Calculated properties

compound & symmetry & system & method & remark & result \\
\hline
tetragonal Al$_2$SeS$_2$ & I4$_1$md & p-type conduction & r2SCAN with spin–orbit coupling & - & thermoelectric power (TEP) at 600 K with doping of 1e+18 per cubic centimetre 772 uV/K; thermoelectric power (TEP) at 600 K with doping of 1e+19 per cubic centimetre 574 uV/K; thermoelectric power (TEP) at 600 K with doping of 1e+20 per cubic centimetre 376 uV/K; thermoelectric power (TEP) at 600 K with doping of 1e+21 per cubic centimetre 181 uV/K \\
KDyW2O8 & C2/c & - & r²SCAN & 4f levels left out & ΔE$_{hull}$ 0.0 meV atom⁻¹; crystal density 7.36 g/cm^3; formation enthalpy with spin-orbit coupling -2.768 eV/atom \\
Na2PuBr2Cl4 & C2/m & - & r2SCAN+U & - & ΔE$_{hull}$ 36 meV atom⁻¹; crystal density 3.59 g/cm^3 \\
monoclinic Pt$_3$Si (001) & - & terminated by half a plane of Pt over Pt & r²SCAN & - & work function 5.22 eV \\
tetragonal La$_2$Ni$_4$GeP$_3$ & P$\bar{4}$m2 & - & r²SCAN & - & electronic density of states at the Fermi level N(E$_F$) 0.52 per eV per atom \\
rhombohedral Mn$_6$VO$_{12}$ & R$\bar{3}$ & - & r2SCAN+U & - & μ_0M_s 1.43 T; spin polarization at the Fermi level 100 % \\
rhombohedral KPF$_6$ & R$\bar{3}$ & - & r²SCAN & - & m*$_{DOS}$ (electrons) 0.61 m₀; 300 K effective density of conduction-band states N$_C$ 1.2e+19 per cm³; ΔE to next CB 3.74 eV; effective mass of holes 8.9 m₀; hole DOS effective mass 8.0 m₀; effective density of states in the valence band at 300 K 5.7e+20 per cm³ \\
Ca7Ga3N2 & Cmmm & - & r²SCAN & - & V$_{zz}$ at the N nucleus -0.52 ×10²¹ V/m²; η$_Q$(N) 0.58; absolute value of eQV_zz/h at the nitrogen nucleus 0.255 MHz; highest pure quadrupole resonance frequency of nitrogen 0.228 MHz \\
HfNi2Al5 & I4/mmm & (116) surface, no spin & r2SCAN+rVV10 & - & work function 4.32 eV \\
monoclinic Ag$_3$Mg$_2$PtO$_6$ & C2/m & - & r²SCAN & - & elastic constant C$_{11}$ 181 GPa; elastic constant C$_{12}$ 70.6 GPa; elastic constant C$_{13}$ 86.2 GPa; elastic constant C$_{22}$ 180 GPa; elastic constant C$_{23}$ 85.8 GPa; elastic constant C$_{33}$ 380 GPa \\
Ba2SmInSe5 & Cmc21 & - & r2SCAN+rVV10 and r2SCAN & - & maximum thickness-shear-mode (TSM) coupling coefficient k² 1.0 %; largest effective transverse piezoelectric coefficient of a clamped film 0.27 C/m2; largest energy harvesting figure of merit e$_{31}$,f²/ε 0.63 GPa \\
orthorhombic RbMgCd$_3$Sb$_3$ & Pmm2 & - & r2SCAN+rVV10 & - & electron effective mass along [100] 0.14 m₀; electron effective mass along b 0.15 m₀; c-axis electron effective mass 9.7 m₀ \\
monoclinic CuC$_4$ONH$_7$Cl & C2/m & - & r2SCAN+rVV10 & - & ΔE$_{hull}$ 221 meV atom⁻¹; cohesive energy 4.31 eV/atom; crystal density 2.03 g/cm^3 \\
cubic Fe$_4$GaSb$_{12}$ & Im$\bar{3}$ & - & r²SCAN & - & formation energy 0.07 eV/atom \\
rhombohedral SrCaTeSe & R3m & selenium-site vacancy & r2SCAN+rVV10 with HSE06 band edges & further charges may be stable & number of unpaired electrons in the +2 charge state 0.00; number of unpaired electrons in the +1 charge state 1; number of unpaired electrons in the 0 charge state 0.00 \\
tetragonal ordered Sn$_{0.25}$Si$_{0.25}$Ge$_{0.5}$ & P$\bar{4}$m2 & at 1 GPa & PBEsol on HSE06 bands with spin–orbit coupling & - & electron mobility (directional average, 300 K) 3162 cm²/(V s); in-plane (basal) electron mobility at 300 K 2861 cm²/(V s); electron mobility (∥ c, 300 K) 3762 cm²/(V s); orientation-averaged mobility of holes at 300 K 3241 cm²/(V s); 300 K ab-plane hole mobility μ$_h$ 3370 cm²/(V s) \\
rocksalt CsI & - & - & r2SCAN+rVV10 & - & vibrational free energy at 50 K 5 meV atom⁻¹; vibrational free energy at 100 K -9 meV atom⁻¹; vibrational free energy at 200 K -55 meV atom⁻¹; vibrational free energy at 298 K -114 meV atom⁻¹; vibrational free energy at 600 K -337 meV atom⁻¹; vibrational free energy at 1000 K -694 meV atom⁻¹ \\
monolayer BiOI on In(101) & - & - & r2SCAN+rVV10 & - & unrelaxed work of separation W$_{sep}$ 0.314 J m-2; interfacial spacing 3.533 Å; work function Φ of the contact 3.945 eV; vacuum level shift on adding the 2D layer 0.406 eV \\
cubic CsAu(110) on top of hexagonal Si$_3$N$_4$(11$\bar{2}$0) & - & - & r2SCAN+rVV10 & - & ideal work of separation (W$_{sep}$) 1.83 J m-2; shortest nearest-neighbor distance across the interface 2.33 Å; interfacial dipole energy -5.07 eV \\
CaCuMg30O32 & P4/mmm & - & r2SCAN+U & - & highest Γ-point phonon frequency without LO–TO splitting 649 cm^-1; IR intensity ratio I$_{max}$/ΣI 47 %; IR intensity of the strongest mode 17955 km/mol per formula unit; total integrated infrared absorption intensity per unit volume 63.60 km/mol per Å³; position of the strongest IR band 379 cm^-1 \\
tetragonal CaTi$_2$In$_4$ & I4/mmm & - & HSE06 & - & cell volume per atom 22.1 Å3/atom \\
tetragonal Ir2ZnB2 (101) & I4/mmm & top layer B, then Ir & r²SCAN & - & work function 5.29 eV \\
orthorhombic LaBiFe$_2$O$_6$ & Pmn2$_1$ & - & r²SCAN & - & bulk modulus B$_0$ 145 GPa \\
triclinic Li$_4$H$_{16}$As$_3$PC$_4$O$_{12}$ & P1 & - & r2SCAN+D3(BJ) & - & cell volume per atom 10.2 Å3/atom \\